Crystal  Space group  Method  Result
Hf2N2Se  P-3m1  AM05  conventional cell volume (5 atoms) 72.91 Å³; volume per atom 14.58 Å³
InGaN2  R3m  HSE06  unit cell volume (hexagonal axes) 321.4 Å³; number of formula units Z 6
InYBa2Te5  Cmc2_1  r2SCAN+rVV10  cell volume 1304 Å³; number of atoms in the cell 36
lithium caesium sulphate  P31c  r2SCAN0  conventional cell volume 225.4 Å³; number of formula units Z 2; volume per atom 16.10 Å³
PtNiGa  P-1  r2SCAN  unit cell volume (6 atoms) 79.51 Å³
Ti3P  Pm-3n  PET-MAD-S 1.6 (machine-learned potential)  cell volume V (8 atoms) 117.2 Å³; volume per atom 14.65 Å³
4H-carborundum  P6_3mc  WC  unit cell volume 83.15 Å³; number of formula units Z 4
W3S11  P2_1/m  r2SCAN+rVV10  unit cell volume (Z = 2) 681.8 Å³
KTl6In7S14  R-3  r2SCAN  volume of the unit cell (hexagonal axes) 2033 Å³; number of atoms in the cell 84
Mn5W(PO4)6  P1  r2SCAN+U  conventional cell volume (Z = 1) 456.5 Å³
AuAgLa2  P2_1/m  r2SCAN  unit-cell volume (8 atoms) 225.4 Å³
Rh3Eu3Dy2  P6_3/mcm  PBE+U  cell volume V (16 atoms) 409.6 Å³
ordered Hg0.75Mg0.25S  P-43m  MS1  conventional cell volume 202.4 Å³; number of atoms in the cell 8
TbVO4  I41/amd  vdW-DF2  unit cell volume 344.4 Å³; number of atoms in the cell 24; volume per atom 14.35 Å³
NpLuPO  Pmc2_1  r2SCAN  conventional cell volume 181.0 Å³; number of formula units Z 2
HfTe  I4_1md  r2SCAN+rVV10  volume of the unit cell (Z = 4) 185.8 Å³
Al2GaP2N  P3m1  PBEsol  unit-cell volume (Z = 1) 100.4 Å³; volume per atom 16.74 Å³
cuprite (red copper oxide)  -  PBE  conventional cell volume (Z = 2) 79.98 Å³
Ag2CaSr  Fm-3m  optPBE-vdW  volume of the unit cell 448.9 Å³; number of formula units Z 4
BiInN2  P4/mmm  PBE  unit cell volume (4 atoms) 61.22 Å³
β-gallium monoselenide  -  HSE06+D3  cell volume V 189.5 Å³; number of formula units Z 4
Pb2ScTaO6  P4/mmm  MACE-MPA-0 (machine-learned potential)  unit cell volume 138.5 Å³; number of atoms in the cell 10
ZnAg  Fd-3m  PET-OMat-S (machine-learned potential)  unit cell volume (Z = 8) 262.5 Å³
SrPtSi  P213  r2SCAN+rVV10  unit-cell volume 273.0 Å³; number of atoms in the cell 12